We ran r2SCAN+rVV10 on Fm-3m Cu(111) on Fddd SrN6(001), fit 4 and found that its minimum distance across the interface d_min is 2.17 Å and its interfacial dipole is 0.470 eV.

We ran PBEsol+DMFT on CrPd9Au2 (P4/mmm) and found that its largest local d moment surviving at long times in the paramagnet is 4.264 Bohr magnetons and its instantaneous d-shell moment (maximum over sites) is 4.363 Bohr magnetons.

We ran r2SCAN on Li1 O7 P2 Tl1 (P21, monoclinic) and found that its formation enthalpy is -2.09 eV/atom.

We ran r2SCAN on Co1 Pt1 W2 (I4/mmm, tetragonal) and found that its CIE L* is 81, its redness (a*) is 4, its color parameter b* is 0.00 and its CIELAB chroma C* is 4.

We ran r2SCAN on Hf3 Na4 Pu1 S8 (R-3m, rhombohedral) and found that its Hf–S nearest-neighbor distance is 2.60 Å, its Pu–S nearest-neighbor distance is 2.74 Å and its Na–S nearest-neighbor distance is 2.75 Å.

We ran r2SCAN+rVV10 on As3 La6 P2 Sb1 (C2/m, monoclinic) and found that its elastic modulus c46 is -8.4 GPa.

When fluorine substituting for tellurium in Cd1 Cu2 Ge1 S2 Te2 (C2, monoclinic) (in the growth that favours it most) is calculated with r2SCAN with HSE06 band edges (remark: further charges may be stable), the formation energy at the VBM for charge state +1 is 0.68 eV and the formation energy at the VBM for charge state -1 is 2.12 eV.

When Pt2SnSi2 (P63/mmc) is calculated with r2SCAN, the SC gap is 0.043 meV, the London length λL is 38 nm, the ξ is 3400 nm, the γ (with electron-phonon mass enhancement) is 4.4 mJ/(K² mol of formula units), the D(EF) including both spins is 0.26 per eV per atom and the plasma energy ħω_p is 6.1 eV.

When As1 Ir2 O6 (C2/m, monoclinic) is calculated with r2SCAN+rVV10, the K0 is 193 GPa.

We ran r2SCAN on Pd1 Si3 Ti4 (P4/mmm, tetragonal) and found that its density of electronic states g(E) within roughly 0.2 eV on either side of the Fermi level is 0.652 states/eV per atom.

When La4 O4 S1 Te1 (Cmmm, orthorhombic) (+1.6% biaxial strain in the (100) plane, other dimensions held) is calculated with HSE06, the computed energy gap is 3.19 eV.

We ran r2SCAN on Ba2 Bi2 Sr1 (Cmc21, orthorhombic) and found that its refractive index na (E ∥ a) is 2.951, its n (E ∥ b) is 2.921 and its nc is 2.941.

We ran r2SCAN on Bi1 Ca1 O6 Ru1 (P-31c, trigonal) and found that its energy above hull (E_hull) is 30 meV per atom, its atomization energy per atom is 4.64 eV/atom, its theoretical density is 6.01 g/cc and its formation energy per atom including spin-orbit coupling is -1.513 eV/atom.

We ran r2SCAN+rVV10 with HSE06 band edges on a vacant fluorine site in As2 Ba1 F12 (P1, triclinic) (site 1a at 0.89 0.35 0.21) and found that its (0/1+) defect level above the top of the valence band is 4.22 eV, its (0/1+) defect level below the bottom of the conduction band is 3.84 eV, its (1−/0) defect level above the top of the valence band is 5.03 eV and its (1−/0) defect level below the bottom of the conduction band is 3.02 eV.

When Ag4Co3IrTe8 (R-3m) (-2% biaxial strain in the (0001) plane) is calculated with r2SCAN+SOC, the computed energy gap is 0.00 eV.

We ran r2SCAN+rVV10 with HSE06 band edges on iron substituting for tin in 4H-SnS2 and found that its spectral width of the emission at T = 300 K (h⁺ capture, initial q = -1) is 0.28 eV.

Experiment gives unstrained S1 Zn1 (zincblende, F-43m) a band gap of 3.68 eV (300 K). When S1 Zn1 (P3m1, trigonal) (-0.5% biaxial strain in the (10-10) plane) is calculated with v2-sregTM, the computed Eg^dir is 2.351 eV.

When chlorothiazide (C7H6O4N3S2Cl) (P1, triclinic) is calculated with r2SCAN+rVV10, the energy separation between the two highest valence bands is 0.29 eV.

When Ag1 Mn1 N1 Ni2 (P4/mmm, tetragonal) is calculated with r2SCAN, the abs(CQ) for Ni is 12.9 MHz, the maximum nickel nuclear quadrupole resonance (NQR) frequency is 7.38 MHz, the electric field gradient Vzz at Ag is -3.54 ×10²¹ V/m², the asymmetry parameter of the electric field gradient at Ag is 0.00, the electric field gradient Vzz at N is -2.29 ×10²¹ V/m² and the asymmetry parameter of the electric field gradient at N is 0.00.

We ran r2SCAN on Cu18 Ga8 Gd1 In9 O36 (P1, triclinic) (remark: the magnetic order is undecided) and found that its largest local moment is 6.83 Bohr magnetons, its saturation magnetization is 0.09 T and its energetic preference for ferromagnetism over the lowest-lying alternative ordering is 0.0 meV per magnetic atom.

We ran r2SCAN on Na3LiPu2S6 (C2/m) and found that its Pu magnetic moment is 4.02 Bohr magnetons.

We ran r2SCAN+rVV10 on orthorhombic HfSi2(001) deposited on rhombohedral InGaZnO4(11-20) (remark: this method failed a lab check: work of separation) and found that its W_sep is 1.47 J/m².

When C14H10S5 (P-1, triclinic) is calculated with r2SCAN+rVV10, the number of electrons in occupied 2p states per C atom is 3.1, the number of electrons in occupied 1s states per H atom is 0.6, the occupied H 1s band center relative to the valence band maximum is -6.16 eV, the number of electrons in occupied 3p states per S atom is 4.0 and the occupied S 3p band center relative to the valence band maximum is -4.32 eV.

We ran r2SCAN on MgIrF6 (R-3) and found that its electric field gradient Vzz at Mg is -0.22 ×10²¹ V/m², its asymmetry parameter of the electric field gradient at Mg is 0.00, its abs(CQ) for Mg is 1.05 MHz, its maximum magnesium nuclear quadrupole resonance (NQR) frequency is 0.314 MHz, its electric field gradient Vzz at F is 17.5 ×10²¹ V/m² and its asymmetry parameter of the electric field gradient at F is 0.14.